DFT results

crystal  symmetry  functional  remark  result
PtAl3 intermetallic  R-3m  EAM (force field)  doubtful: it relaxed to a cell whose proportions differ from the given one's by over 8%  conventional cell volume (hexagonal axes, Z = 3) 187.9 Å³
Li4Se3S  P3m1  r2SCAN+rVV10  -  conventional cell volume 147.2 Å³; number of formula units Z 1
BiPO4  Cmcm  MACE-MPA-0+D3(BJ) (machine-learned potential)  -  conventional cell volume (Z = 4) 320.3 Å³; volume per atom 13.34 Å³
Ni6HgIn5 intermetallic  Pmmm  r2SCAN+rVV10  -  conventional cell volume 202.1 Å³; number of formula units Z 1
HgZnC4N4S4  I-4  optB88-vdW  doubtful: it relaxed to a cell whose proportions differ from the given one's by over 8%  conventional cell volume 529.0 Å³; number of formula units Z 2
BaMg4Ge2 (barium magnesium germanide)  P4_2/mnm  r²SCAN  -  conventional cell volume (Z = 2) 338.9 Å³; volume per atom 24.21 Å³
CsTlSe (cesium thallium selenide)  P4/nmm  LDA  -  conventional cell volume 209.0 Å³; number of atoms in the cell 6; volume per atom 34.83 Å³
LiTlC4O4  I-4  r²SCAN  -  conventional cell volume 285.2 Å³; number of formula units Z 2
K3HgRu4O12 (potassium mercury ruthenium oxide)  R3  r²SCAN  -  conventional cell volume (hexagonal axes, Z = 3) 864.0 Å³
ZrTaAl intermetallic  Imma  r²SCAN  -  conventional cell volume (12 atoms) 230.2 Å³
TiV intermetallic  P-6m2  PBE  -  conventional cell volume (2 atoms) 30.95 Å³; volume per atom 15.47 Å³
C15b MgCu4Sn  -  r²SCAN  -  conventional cell volume 341.9 Å³; number of formula units Z 4
FeRh2Ga  P4/mmm  PET-OMat-S (machine-learned potential)  -  conventional cell volume 55.09 Å³; number of formula units Z 1; volume per atom 13.77 Å³
TiMo2NbSi4 (titanium molybdenum niobium silicide)  Pmm2  PET-MAD-S 1.6 (machine-learned potential)  -  conventional cell volume 119.3 Å³; number of atoms in the cell 8
marinite Li2Fe(SO4)2  -  r2SCAN+U  -  conventional cell volume (Z = 2) 306.8 Å³
Fe2PtNi intermetallic  P3m1  PET-OMat-S (machine-learned potential)  -  conventional cell volume 51.27 Å³; number of formula units Z 1
ordered Sc0.5Ga0.5N  P4/mmm  SevenNet-l3i5 (machine-learned potential)  -  conventional cell volume 43.39 Å³; number of atoms in the cell 4; volume per atom 10.85 Å³
SrBe2Si2O7  Pmn2_1  r²SCAN  -  conventional cell volume (24 atoms) 255.6 Å³; volume per atom 10.65 Å³
BaI4 (barium iodide)  P-1  r²SCAN  -  conventional cell volume 480.9 Å³; number of atoms in the cell 10
X2-Y2SiO5  -  r²SCAN  -  conventional cell volume 858.2 Å³; number of formula units Z 8; volume per atom 13.41 Å³
MgCd3Te4  Amm2  HSE06  -  conventional cell volume 558.4 Å³; number of formula units Z 2
Ag2AsSe3  Imm2  r2SCAN+D4  -  conventional cell volume (Z = 2) 305.3 Å³
Cs6MgTl6Sn6 intermetallic  R-3  r²SCAN  -  conventional cell volume (hexagonal axes, Z = 3) 2378 Å³
LaRhAsF  P4/nmm  PBEsol  -  conventional cell volume (Z = 2) 138.2 Å³; volume per atom 17.28 Å³